Calculations on Mg2Ni2In in Immm, orthorhombic with r²SCAN yield an EFG Vzz (Mg) of 0.88 ×10²¹ V/m², a Mg quadrupolar asymmetry parameter ηQ of 0.99, an absolute value of the nuclear quadrupole coupling constant of magnesium of 4.23 MHz, a highest-frequency Mg NQR line of 1.12 MHz, an EFG Vzz (Ni) of -1.20 ×10²¹ V/m² and a Ni quadrupolar asymmetry parameter ηQ of 0.32.

Calculations on CsK4Cu3F12 in Im-3, cubic with r²SCAN yield an EFG Vzz (Cs) of 0.00 ×10²¹ V/m², an EFG Vzz (K) of 2.59 ×10²¹ V/m², a K quadrupolar asymmetry parameter ηQ of 0.00, an absolute value of the nuclear quadrupole coupling constant of potassium of 3.77 MHz, a highest-frequency K NQR line of 1.89 MHz and an EFG Vzz (Cu) of -13.6 ×10²¹ V/m².

With r²SCAN+rVV10, we obtain for Ag3HfS4 in P-43m, cubic an EFG Vzz (Ag) of -3.61 ×10²¹ V/m², an Ag quadrupolar asymmetry parameter ηQ of 0.00, an EFG Vzz (Hf) of 0.00 ×10²¹ V/m², an EFG Vzz (S) of -9.05 ×10²¹ V/m², a S quadrupolar asymmetry parameter ηQ of 0.00 and an absolute value of the nuclear quadrupole coupling constant of sulfur of 15.2 MHz.

Calculations on ZnS2O6·6H2O in P-1, triclinic with r²SCAN+rVV10 yield an EFG Vzz (Zn) of -1.00 ×10²¹ V/m², a Zn quadrupolar asymmetry parameter ηQ of 0.43, an absolute value of the nuclear quadrupole coupling constant of zinc of 2.96 MHz, a highest-frequency Zn NQR line of 0.859 MHz, an EFG Vzz (S) of -0.64 ×10²¹ V/m² and a S quadrupolar asymmetry parameter ηQ of 0.34.